DFT results

amorphous In0.61Zn0.3Sn0.09O1.395 / r²SCAN (remark: a learned potential made the glass) / total dielectric constant (electronic + ionic) 15.527